Simulation summary

crystal & symmetry & theory & result \\
\hline
CuAlSe2 & P3m1 & DFT-HSE06 & volume of the conventional unit cell (4 atoms) 88.86 Å³ \\
Zr4Ru7P6 & Im-3m & DFT-r2SCAN & cell volume V 500.1 Å³; number of formula units Z 2; volume per atom 14.71 Å³ \\
Mn₂TaGa & Fm3̄m, no. 225 & DFT-r2SCAN & volume of the conventional unit cell (16 atoms) 233.4 Å³ \\
Fe₃Co₄ & R3̄m, no. 166 & DFT (LDA) & unit cell volume (hexagonal axes, 21 atoms) 201.3 Å³; volume per atom 9.584 Å³ \\
Zr₂CrPd₃ & P3̄m1, no. 164 & DFT-PBE & unit cell volume 105.4 Å³; number of atoms in the cell 6 \\
V₄O₄(OH) & P1, no. 1 & r2SCAN+U & volume of the unit cell (Z = 1) 96.70 Å³; volume per atom 9.670 Å³ \\
Fe₃Co₂Pd & P4/mmm, no. 123 & DFT-PBE & unit cell volume 73.74 Å³; number of formula units Z 1 \\
Sc₂SbSe & Pmmn, no. 59 & DFT-r2SCAN & cell volume V 187.1 Å³; number of formula units Z 2; volume per atom 23.39 Å³ \\
Ta₂ZrSi₃C₆ & P3m1, no. 156 & optB86b-vdW & volume of the unit cell (12 atoms) 151.7 Å³ \\
NiCu₄ & C2/m, no. 12 & DFT-r2SCAN & unit cell volume 111.9 Å³; number of atoms in the cell 10; volume per atom 11.19 Å³ \\
Al3NPSb & P3m1 & revPBE+D3(BJ) & unit cell volume (Z = 1) 110.0 Å³ \\
Mg₆TlIn₃Ga₆ & C2, no. 5 & DFT-PBEsol & unit cell volume (Z = 2) 655.9 Å³; volume per atom 20.50 Å³ \\
AsCrF₆ & R3̄, no. 148 & DFT-HSE06 & unit cell volume (hexagonal axes) 341.0 Å³; number of formula units Z 3 \\
PaAuZn & P6₃/mmc, no. 194 & DFT-r2SCAN & unit cell volume (6 atoms) 120.9 Å³ \\
SnHgS₂ & P3m1, no. 156 & SCAN & unit cell volume (4 atoms) 111.1 Å³ \\
Cs4Mn2O5 & Cm & PBE+U & cell volume V 676.9 Å³; number of formula units Z 2; volume per atom 30.77 Å³ \\
NbGa3 & I4/mmm & DFT-PBEsol & unit-cell volume 123.4 Å³; number of formula units Z 2; volume per atom 15.43 Å³ \\
BAl₅N₆ & R3, no. 146 & DFT-PBE & unit cell volume (hexagonal axes) 351.6 Å³; number of formula units Z 3 \\
Ca₂Zn₃Ge & P6̄m2, no. 187 & r2SCAN+rVV10 & volume of the conventional unit cell 125.6 Å³; number of atoms in the cell 6 \\
AlBP₂ & P4̄m2, no. 115 & PBEsol+D3 & conventional cell volume 63.05 Å³; number of formula units Z 1 \\
InGaSeTe & Pm, no. 6 & r2SCAN+D4 & cell volume V 241.1 Å³; number of atoms in the cell 8; volume per atom 30.13 Å³ \\
LiBrF₄ & P4₂/m, no. 84 & DFT-r2SCAN & unit cell volume 182.2 Å³; number of formula units Z 2 \\
calcium peroxide (CaO₂) & I4₁/amd, no. 141 & DFT-PBEsol & unit cell volume 197.7 Å³; number of formula units Z 4; volume per atom 16.47 Å³ \\
IrRhP₄ & Pc, no. 7 & DFT-r2SCAN & unit-cell volume 182.3 Å³; number of formula units Z 2 \\